First-principles data

crystal & symmetry & functional & result \\
\hline
weberite-type Ag$_{2}$NiGaF$_{7}$ & - & r2SCAN+U & quadrupole coupling size (Ga) 5.70 MHz; highest NQR line (Ga) 2.90 MHz \\
Ca$_{2}$Pt$_{3}$CuAl$_{4}$ & #115 & r2SCAN meta-GGA & quadrupole coupling size (Cu) 19.6 MHz; highest NQR line (Cu) 9.80 MHz \\
Nb$_{2}$Ni$_{9}$Ga & #123 & r2SCAN meta-GGA & quadrupole coupling size (Ga) 1.05 MHz; highest NQR line (Ga) 0.524 MHz \\
K$_{2}$BiInO$_{4}$ & #10 & r2SCAN meta-GGA & quadrupole coupling size (In) 124 MHz; highest NQR line (In) 20.7 MHz \\
PbCH5SBr3 & Pm & r2SCAN meta-GGA & quadrupole coupling size (S) 26.1 MHz; highest NQR line (S) 13.1 MHz \\
La$_{4}$SbAsTe$_{2}$ & #10 & r2SCAN+rVV10 & quadrupole coupling size (As) 7.25 MHz; highest NQR line (As) 3.68 MHz \\